DFT results

Calculations on a random alloy of Pb0.733Y0.267Te [Fm-3m] with r²SCAN+rVV10 (remark: The cell didn't keep the structure that is given, since its atoms moved up to 1.7 Å from their sites, so its values are those of a distorted form) yield an average length of the lead–tellurium bonds in this structure of 3.33 Å and an average length of the yttrium–tellurium bonds in this structure of 3.16 Å.